Simulation summary

* Sc6RuP2 (P-62m): r2SCAN J<sub>s</sub> 0.19 T, spin polarization ratio at the Fermi level 53 %
* AgBr<sub>6</sub>Sr<sub>2</sub>Tl (No. 146): r2SCAN + spin-orbit coupling energy separation of the spin-split valence bands 10 meV, spin-splitting parameter α of the valence band 0.14 eV Å, energy separation of the spin-split conduction bands 0.00 meV, spin-splitting coefficient α for conduction electrons 0.13 eV Å
* ZnTeO3 (Pnma): r2SCANh enthalpy of formation -1.26 eV/atom; vs measured: ZnTeO3 (amorphous): formation enthalpy -689.6 kJ/mol
* AuBiS2 (R-3m), +1.5% biaxial strain in the (0001) plane: N12 strain energy 1.606 meV/atom, ⟨σ<sub>∥</sub>⟩ (tension positive) 0.737 GPa
* orthorhombic ZrGe<sub>2</sub>(010) contact to trigonal ZrS<sub>2</sub>(0001): r2SCAN+rVV10 with HSE06 band edges (remark: this method failed a lab check: a barrier's change between two metals on one substrate) n-type Schottky barrier 0.218 eV, p-type Schottky barrier 1.45 eV
* MgZnPtO4 (Imma): r2SCAN + spin-orbit coupling intrinsic Seebeck coefficient along the a axis at 900 K -569 μV/K, thermopower S (undoped, b direction, 900 K) -605 μV/K, intrinsic S<sub>cc</sub>(900 K) -370 μV/K
* Cd<sub>3</sub>Zr (No. 221): r2SCAN D<sub>calc</sub> 8.42 g/cc
* Au<sub>2</sub>Cl<sub>6</sub>Ra (No. 71): vdW-DF-cx enthalpy of formation -1.09 eV/atom
* CuLaRhSn<sub>2</sub> (No. 129): r2SCAN width of the hyperbolic region 0.00 eV, mean imaginary part of the interband dielectric function from 800 to 2500 nm 29
* hexagonal MoS<sub>2</sub>(0001)/cubic PbS(111) junction: r2SCAN+rVV10 with HSE06 band edges VBM of the film relative to the substrate -1.16 eV
* C6H8Br4Hg2N2 (P-1): rVV10 electron effective mass 1.14 m_0
* MnSn<sub>4</sub>Te<sub>5</sub> (No. 79): r2SCAN+rVV10 ab-plane effective electron mass 0.20 m_0, electron effective mass along [001] 1.0 m_0
* Ba<sub>2</sub>GaPt<sub>6</sub>Sb (No. 12): r2SCAN (remark: metallic, and in good metals electrons carry most of the heat) K/G 2.80, longitudinal sound velocity 3.51 km/s, transverse elastic wave velocity v<sub>t</sub> 1.73 km/s, average acoustic velocity 1.94 km/s, Θ<sub>D</sub> 203 K, κ<sub>L</sub>,min 0.48 W/m·K
* NbMn4Mo5 (P4/mmm): PET-OMat-S (machine-learned potential) elastic tensor component C<sub>44</sub> 58.08 GPa, Poisson's ratio ν<sub>H</sub> in the Hill approximation 0.349, longitudinal sound velocity v<sub>l</sub> (polycrystalline) 5.126 km/s, v<sub>t</sub> (polycrystal) 2.470 km/s, θ<sub>D</sub> from the mean sound velocity 341.4 K
* As<sub>6</sub>BaPt<sub>4</sub> (No. 15): r2SCAN + spin-orbit coupling (remark: The undoped crystal's own electrons and holes change the coefficient by 10 μV/K or more up to 10¹⁸ per cm³ at 600 K and up to 10¹⁹ at 900 K, and the second set's often at heavier doping and lower temperature too. Those values, of which some even have their sign reversed, hang on the gap, and on giving electrons and holes the same relaxation time. r2SCAN usually makes a gap too narrow. HSE06 gives these bands a gap of 0.64 eV) thermoelectric power of the undoped crystal along its lowest-resistivity direction at 300 K -480 μV/K, thermoelectric power of the undoped crystal along its lowest-resistivity direction at 600 K -277 μV/K, thermoelectric power of the undoped crystal along its lowest-resistivity direction at 900 K -210 μV/K, thermopower S at 300 K (undoped, direction of second-highest electrical conductivity) 55 μV/K, thermopower S at 600 K (undoped, direction of second-highest electrical conductivity) 33 μV/K
* B<sub>2</sub>C<sub>2</sub>Mg (No. 58): r2SCAN + spin-orbit coupling undoped conductivity σ divided by scattering time τ at 900 K 0.00061 ×10¹⁸ per Ω m s
* BiLuO3/SrSn0.5Ti0.5O3 on LaScO3(001): a dielectric-dependent hybrid + spin-orbit coupling VBM of the first layer relative to the second layer 1.245 eV, theoretical band gap of the first layer 3.556 eV, theoretical band gap of the second layer 4.954 eV
* Al<sub>4</sub>Au<sub>2</sub>GeLa (No. 129): r2SCAN ħω_p (intraband, unscreened) 4.07 eV, lowest principal unscreened plasma frequency 3.05 eV, first (lowest) plasmon energy 14.53 eV, absorptance averaged over the solar spectrum in the opaque limit 45 %, light transmittance τ<sub>v</sub> of a 10 nm layer 24 %, width of the hyperbolic region 0.00 eV
* AgPd2Se4 (Fd-3m): r2SCAN 4d orbital population per Ag atom (occupied states) 9.7, occupied Ag 4d band center relative to the Fermi level -4.38 eV, 4d orbital population per Pd atom (occupied states) 8.8, occupied Pd 4d band center relative to the Fermi level -3.99 eV, 4p orbital population per Se atom (occupied states) 4.4, occupied Se 4p band center relative to the Fermi level -3.68 eV
* BaCuSeTe<sub>2</sub>Y (No. 63): r2SCAN+rVV10 K/G 1.62, longitudinal sound velocity 3.82 km/s, transverse elastic wave velocity v<sub>t</sub> 2.22 km/s, average acoustic velocity 2.46 km/s, Θ<sub>D</sub> 240 K, κ<sub>L</sub>,min 0.49 W/m·K
* Bi<sub>2</sub>Cl<sub>9</sub>CsRb<sub>2</sub> (No. 164): r2SCAN shifted to the HSE06 gap + spin-orbit coupling static refractive index n(0) 1.94, clamped-ion dielectric permittivity ε(∞) 3.77, index of refraction n for 589 nm light 2.06, long-wavelength refractive-index anisotropy 0.010, double refraction for 589 nm light 0.015, Abbe number 8.2
* Mg<sub>2</sub>N<sub>3</sub>Nb (No. 36): r2SCAN size of the Nb NMR quadrupolar coupling C<sub>Q</sub> 46.9 MHz, highest ν<sub>NQR</sub>(Nb) 7.49 MHz
* SnS2 (R-3m): r2SCAN + spin-orbit coupling carrier concentration n = p in the undoped material at 900 K 2.1e+16 per cm³
* TlCuGaF6 (C2): r2SCAN+U mean Bader effective charge Q<sub>B</sub> of Tl 0.94 e, mean Bader effective charge Q<sub>B</sub> of Cu 1.44 e, mean Bader effective charge Q<sub>B</sub> of Ga 2.18 e, mean Bader effective charge Q<sub>B</sub> of F -0.76 e
* S<sub>8</sub>Ta<sub>4</sub>V (No. 194): r2SCAN (remark: metallic, and in good metals electrons carry most of the heat) K/G 1.31, longitudinal sound velocity 4.99 km/s, transverse elastic wave velocity v<sub>t</sub> 3.07 km/s, average acoustic velocity 3.39 km/s, Θ<sub>D</sub> 385 K, κ<sub>L</sub>,min 0.90 W/m·K
* PdPtScZn (No. 119): r2SCAN theoretical E<sub>g</sub> 0.00 eV
* CaN<sub>6</sub>Zr<sub>5</sub>, slab cut parallel to the (010) plane, about 15 Å thick ({110} on the underlying cubic axes): r2SCAN electron work function 2.61 eV
* Sn(NH2)2F2 (C2/m): r2SCAN+rVV10 first moment of the normalized tin partial phonon density of states 188 cm^-1, first moment of the normalized nitrogen partial phonon density of states 610 cm^-1, first moment of the normalized hydrogen partial phonon density of states 1714 cm^-1, first moment of the normalized fluorine partial phonon density of states 259 cm^-1
* wolframite-type indium tantalate, O self-interstitial: r2SCAN with HSE06 band edges zero-phonon transition energy for electron capture by the q = -1 defect 2.71 eV, lattice reorganization energy λ (e⁻ capture, initial q = -1) 1.64 eV, avg. phonon energy (e⁻ capture at q = -1) 70 meV, lower bound to the Huang-Rhys S factor for electron capture at a centre in charge state -1 23.5, classical activation energy for non-radiative electron capture by a centre of charge -1 0.17 eV, free-to-bound emission peak (radiative electron capture, initial q = -1) 1.06 eV
* F<sub>7</sub>InK<sub>3</sub> (No. 8): r2SCAN shifted to the HSE06 gap threshold energy for direct absorption of 1 per micrometer 3.44 eV, theoretical optical absorption onset relative to E<sub>g</sub> 0.04 eV, threshold energy for direct absorption of 10 per micrometer 3.55 eV, absorption coefficient at 589 nm from direct transitions 0.00 per μm, photovoltaic efficiency limit of a 0.5 μm film from direct optical transitions 1.5 %
* Al<sub>4</sub>C<sub>3</sub>NV<sub>8</sub> (No. 164): r2SCAN C<sub>abs</sub>/V of a small sphere in water (400–700 nm) 11 μm²/μm³, C<sub>abs</sub>/V of a small sphere in water (700–1350 nm) 6.7 μm²/μm³
* Pnma NiSi(001) on R-3c Ga2O3(01-12): r2SCAN+rVV10 (remark: this method failed a lab check: work of separation) work per unit area to separate the interface into two free surfaces 1.95 J/m2